Within r2SCAN+rVV10, BiTeI on BiTeCl is found to have a binding energy Eb of 9.18 meV Å⁻² and an interlayer separation of 3.482 Å.

Within r2SCAN+rVV10, a vertical WSeS/W0.25Mo0.75Se2 heterostructure of monolayers is found to have a binding energy Eb of 17.5 meV Å⁻², an interlayer separation of 3.47 Å and an interface dipole energy of 0.0243 eV.

a vertical InSe/phosphorene heterostructure of monolayers was studied in r2SCAN+rVV10, where its binding energy Eb equals 15.12 meV Å⁻², its interlayer separation equals 3.474 Å and its interface dipole energy equals -0.039 eV.

a vertical WSi2N4/SnS2 heterostructure of monolayers was studied in r2SCAN+rVV10, where its binding energy Eb equals 16.2 meV Å⁻², its interlayer separation equals 3.38 Å and its interface dipole energy equals -0.105 eV.

Within r2SCAN+rVV10, ZrS3 on SnS2 is found to have a binding energy Eb of 14.18 meV Å⁻², an interlayer separation of 3.418 Å and an interface dipole energy of -0.047 eV.

a vertical GeBi2Te4/WSi2N4 heterostructure of monolayers was studied in r2SCAN+rVV10, where its binding energy Eb equals 16.45 meV Å⁻², its interlayer separation equals 3.569 Å and its interface dipole energy equals 0.128 eV.

Within r2SCAN+rVV10, a vertical PtSeS/MoTeSe heterostructure of monolayers is found to have a binding energy Eb of 16.20 meV Å⁻², an interlayer separation of 3.366 Å and an interface dipole energy of 0.093 eV.

a vertical GeI2/In2Se3-oct heterostructure of monolayers was studied in r2SCAN+rVV10, where its binding energy Eb equals 11.4 meV Å⁻², its interlayer separation equals 3.63 Å and its interface dipole energy equals -0.138 eV.

Within r2SCAN+rVV10, a vertical MgAl2S4/PtO2 heterostructure of monolayers is found to have a binding energy Eb of 14.9 meV Å⁻², an interlayer separation of 3.08 Å and an interface dipole energy of -0.0988 eV.

a vertical PtTeSe/Bi2Se3 heterostructure of monolayers was studied in r2SCAN+rVV10, where its binding energy Eb equals 15.0 meV Å⁻², its interlayer separation equals 3.25 Å and its interface dipole energy equals 0.0750 eV.

Within r2SCAN+rVV10, a vertical InOCl/ZrSe3 heterostructure of monolayers is found to have a binding energy Eb of 10.8 meV Å⁻², an interlayer separation of 3.42 Å and an interface dipole energy of -0.0162 eV.

a vertical GeSe/PbI2 heterostructure of monolayers was studied in r2SCAN+rVV10, where its binding energy Eb equals 12.77 meV Å⁻², its interlayer separation equals 3.474 Å and its interface dipole energy equals 0.09 eV.

a vertical HfSe2/SnS heterostructure of monolayers was studied in r2SCAN+rVV10, where its binding energy Eb equals 17.01 meV Å⁻², its interlayer separation equals 3.34 Å and its interface dipole energy equals 0.189 eV.

Within r2SCAN+rVV10, a vertical W0.5Mo0.5S2/GeI2 heterostructure of monolayers is found to have a binding energy Eb of 13.39 meV Å⁻², an interlayer separation of 3.589 Å and an interface dipole energy of 0.076 eV.

Within r2SCAN+rVV10, PtSeS on PtTeSe is found to have a binding energy Eb of 15.46 meV Å⁻², an interlayer separation of 3.267 Å and an interface dipole energy of 0.081 eV.

Within r2SCAN+rVV10, Sb2Te2Se on Bi2Te3 is found to have a binding energy Eb of 14.9 meV Å⁻², an interlayer separation of 3.56 Å and an interface dipole energy of 0.0191 eV.

Within r2SCAN+rVV10, a vertical InSe/Cu2WS4 heterostructure of monolayers is found to have a binding energy Eb of 11.5 meV Å⁻², an interlayer separation of 3.30 Å and an interface dipole energy of -0.0197 eV.

Within r2SCAN+rVV10, a vertical MgAl2Se4/SnS2 heterostructure of monolayers (remark: unreliable, as it has next to no gap) is found to have a binding energy Eb of 11.91 meV Å⁻² and an interlayer separation of 3.54 Å.

Within r2SCAN+rVV10, WTeSe on PtSSe is found to have a binding energy Eb of 16.1 meV Å⁻², an interlayer separation of 3.49 Å and an interface dipole energy of -0.0119 eV.

Within r2SCAN+rVV10, CF on Cu2WS4 is found to have a binding energy Eb of 11.3 meV Å⁻², an interlayer separation of 2.95 Å and an interface dipole energy of -0.0509 eV.

Within r2SCAN+rVV10, BiBrTe on BiOBr is found to have a binding energy Eb of 10.84 meV Å⁻², an interlayer separation of 3.58 Å and an interface dipole energy of 0.04 eV.

a vertical W0.25Mo0.75Se2/HfNCl heterostructure of monolayers was studied in r2SCAN+rVV10, where its binding energy Eb equals 14.62 meV Å⁻², its interlayer separation equals 3.489 Å and its interface dipole energy equals 0.08 eV.

a vertical W0.25Mo0.75Te2/In2Se3-oct heterostructure of monolayers was studied in r2SCAN+rVV10 (remark: unreliable, as it has next to no gap), where its binding energy Eb equals 15.7 meV Å⁻², its interlayer separation equals 3.62 Å and its interface dipole energy equals -0.307 eV.

a vertical Bi2Se3/ZrNCl heterostructure of monolayers was studied in r2SCAN+rVV10, where its binding energy Eb equals 12.2 meV Å⁻², its interlayer separation equals 3.38 Å and its interface dipole energy equals 0.0582 eV.

Within r2SCAN+rVV10, a vertical SnS/BiI3 heterostructure of monolayers is found to have a binding energy Eb of 13.02 meV Å⁻², an interlayer separation of 3.553 Å and an interface dipole energy of 0.002 eV.

a vertical WSe2/BiOI heterostructure of monolayers was studied in r2SCAN+rVV10, where its binding energy Eb equals 14.03 meV Å⁻², its interlayer separation equals 3.66 Å and its interface dipole energy equals 0.045 eV.

HfS2 on Bi2Te2S was studied in r2SCAN+rVV10, where its binding energy Eb equals 13.76 meV Å⁻², its interlayer separation equals 3.517 Å and its interface dipole energy equals 0.093 eV.